ScIn2AlO6 (space group #12), manganese-on-scandium substitution, 1/4 substitution
functional: hybrid DFT (HSE06)
lattice constant a: 9.310 Å
unit cell dimension b: 5.412 Å
unit-cell edge length c: 5.135 Å
⟨d⟩ from the doped site to its 6 NNs: 2.044 Å
ΔV_atom/V_atom: -1.093 %

HfSSe (space group P3m1), +2% biaxial strain in the (0001) plane
functional: r2SCAN+D3(BJ)
lattice constant a: 3.764 Å
unit-cell edge length c: 23.96 Å
density ρ: 6.540 g/cm^3
mean nearest-neighbor separation: 2.610 Å
shortest center-to-vertex distance in the S coordination polyhedron: 2.558 Å
d_max from S to its first coordination shell: 2.571 Å

SnSi3 (space group #8), +1.5% (001) biaxial strain
functional: hybrid DFT (HSE06)
lattice constant a: 13.56 Å
unit cell dimension b: 4.096 Å
unit-cell edge length c: 6.962 Å
density ρ: 3.543 g/cm^3
mean nearest-neighbor separation: 2.426 Å
shortest center-to-vertex distance in the Sn coordination polyhedron: 2.570 Å

Bi2Se2Te, sulfur-on-selenium substitution (6-fold site) in a sheet, 1/14 substitution
functional: DFT (r2SCAN)
lattice constant a: 4.232 Å
vertical distance between the top and bottom atoms: 7.120 Å
⟨d⟩ from the doped site to its 6 NNs: 3.049 Å
per-atom area change ΔA/A_0: -0.311 %

Cu4Hg2SiGeS4Se4 (space group #1)
functional: hybrid DFT (HSE06)
lattice constant a: 6.676 Å
unit cell dimension b: 6.736 Å
unit-cell edge length c: 7.972 Å
density ρ: 5.819 g/cm^3
mean nearest-neighbor separation: 2.306 Å
shortest center-to-vertex distance in the Ge coordination polyhedron: 2.240 Å

UAs2 (space group #129)
functional: BEEF-vdW
lattice constant a: 4.014 Å
unit-cell edge length c: 8.232 Å
measured: a = 3.95, c = 8.12 Å (Fe2As type, x-ray diffraction)

Sb2OS2 (space group Cmc21)
functional: hybrid DFT (HSE06)
lattice constant a: 3.822 Å
unit cell dimension b: 16.41 Å
unit-cell edge length c: 7.084 Å
density ρ: 4.840 g/cm^3
mean nearest-neighbor separation: 2.312 Å
shortest nearest-neighbor distance: 2.111 Å
measured: Sb2OS2 (kermesite, P-1): density = 4.68 g/cm³ (specific gravity)

Fe5WSi4 (space group P4/mmm)
functional: DFT (r2SCAN)
lattice constant a: 2.717 Å
unit-cell edge length c: 14.45 Å
density ρ: 8.960 g/cm^3
mean nearest-neighbor separation: 2.360 Å